Calculated properties

Within r²SCAN+rVV10, spinel manganese thiochromite is found to have a magnetic moment per formula unit of 6.00 μB.